Crystal, Symmetry, Case, Method, Remark, Result
LiRhSe2, P-3m1, -, r2SCAN, -, effective mass of holes in the a–b plane 0.87 mₑ; mh* along c 2.0 mₑ
CrO(PO₄), "P4/n, tetragonal", -, r²SCAN+U+rVV10, -, effective density of states in the valence band at room temperature 1.6e+21 per cm³; splitting between the top valence band and the next same-spin band 0.00 eV; splitting between the highest spin-up and highest spin-down valence states 0.52 eV
LaCuMgS3, P21/m, -, r²SCAN + SOC, -, spin-splitting energy ΔE (VB) 0.00 meV; valence-band spin-splitting coefficient α 0.00 eV Å; conduction-band spin splitting Δc 0.00 meV; conduction band spin splitting parameter αc 0.00 eV Å
PmYNb2O8, I-4, -, r2SCAN, 4f levels left out, calculated minimum direct band gap 4.52 eV
CaTaF₇, "P2₁/m, monoclinic", calculated at 300 K, r2SCAN, -, frequency ω at which the normalized cumulative κL reaches 50% 53 cm⁻¹; frequency ω at which the normalized cumulative κL reaches 90% 495 cm⁻¹
Ca3CuAl3Sn2, P-62m, -, r2SCAN, -, maximum ρλ over the transport axes 34.6 ×10⁻¹⁶ Ω m²
LiGeSe₂, "P1̄, triclinic", "I_Se, on the 2i (0.26, 0.66, 0.07) site", r²SCAN with HSE06 band edges, -, N_unpaired (q = +1) 0.00; N_unpaired (q = 0) 1; N_unpaired (q = -1) 0.00
AlB₈, "Pm, monoclinic", -, r2SCAN, -, energy relative to competing phases 21 meV per atom; cohesive energy per atom 5.92 eV per atom; D(EF) 0.07 per eV per atom
LaOsO₅, "C2/c, monoclinic", -, r2SCAN, -, E_coh (SOC) 5.70 eV per atom
KSi2O4(OH), C2/m, -, r2SCAN, -, conduction-band density-of-states effective mass 0.53 mₑ; effective density of states in the conduction band at room temperature 9.8e+18 per cm³; energy offset of the second conduction band from the first 2.07 eV; hole effective mass 18 mₑ; hole DOS mass mdh 19 mₑ; effective density of states in the valence band at room temperature 2.1e+21 per cm³
wurtz-kesterite Ag₂ZnSiS₄, -, Fe_Zn, r²SCAN with HSE06 band edges, -, FWHM at room temperature of the luminescence from electron capture by a centre of charge +1 0.25 eV
La₃CmO₄Cl₄, "Pmm2, orthorhombic", -, r2SCAN, -, E_hull 4 meV per atom; cohesive energy per atom 6.12 eV per atom; crystal density 6.25 g/cm³; net magnetisation 0.00 μB per formula unit; SOC-corrected formation energy -3.440 eV per atom
Rb2CdBr3Cl, Immm, -, r²SCAN+rVV10, -, Vzz at the Cl nucleus 11.2 ×10²¹ V/m²; EFG asymmetry parameter η at the Cl site 0.16; unsigned quadrupole coupling constant (QCC) of Cl 22.1 MHz; maximum chlorine nuclear quadrupole resonance (NQR) frequency 11.1 MHz
K₂PrBiS₄, "P2/m, monoclinic", -, r²SCAN+rVV10, -, conduction-band density-of-states effective mass 0.84 mₑ; effective density of states in the conduction band at room temperature 1.9e+19 per cm³; energy offset of the second conduction band from the first 0.29 eV; hole effective mass 1.1 mₑ; hole DOS mass mdh 3.3 mₑ; effective density of states in the valence band at room temperature 1.5e+20 per cm³
TaFeAl, "Imma, orthorhombic", -, r2SCAN, -, D(EF) 0.48 per eV per atom
Al(OH)2Br·2H2O, C2/c, -, r²SCAN+rVV10, -, longitudinal sound velocity 4.13 km s⁻¹; shear wave velocity 2.08 km s⁻¹; average sound speed v_avg 2.33 km s⁻¹; T_Debye 315 K; κ_min 0.95 W m⁻¹ K⁻¹